r²SCAN run on Zr2RbHTe2 in P4/mmm, No. 123 (remark: metallic, and in good metals electrons carry most of the heat) finished: Debye mean of the sound speeds = 2.28 km/s, highest sound speed in any direction = 4.43 km/s, lowest sound speed in any direction = 1.79 km/s, acoustic impedance of a polycrystal = 19.5 MRayl, least lattice thermal conductivity at 300 K by Cahill's model = 0.47 W/(m K)
r²SCAN+rVV10 run on K2Te7 in R-3, No. 148 finished: Debye mean of the sound speeds = 1.53 km/s, highest sound speed in any direction = 2.97 km/s, lowest sound speed in any direction = 1.12 km/s, acoustic impedance of a polycrystal = 13.5 MRayl, least lattice thermal conductivity at 300 K by Cahill's model = 0.28 W/(m K)